Simulation summary

According to HSE, Rb2NaNi2F7 [I4/mmm] has a calculated minimum direct band gap of 6.31 eV.
According to r²SCAN+rVV10, the lanthanum copper selenide La2CuSe4 [P2_1/m, no. 11] has an avg. Bader charge (La) of 1.83 e, an avg. Bader charge (Cu) of 0.34 e and an avg. Bader charge (Se) of -1.00 e.
At the r²SCAN with HSE06 band edges level, Mo vacancy in wolframite-type MgMoO4 [P2/c] (in the growth that favours it most) shows a defect formation energy ΔH_D,q (q = -3, E_F = E_V) of 15.90 eV, a defect formation energy ΔH_D,q (q = -4, E_F = E_V) of 20.03 eV, a defect formation energy ΔH_D,q (q = -5, E_F = E_V) of 23.93 eV and a defect formation energy ΔH_D,q (q = -6, E_F = E_V) of 27.42 eV.
At the HSEsol level, ordered Ga0.5Al0.5Sb [R3m, no. 160] shows a calculated energy band gap of 1.0 eV.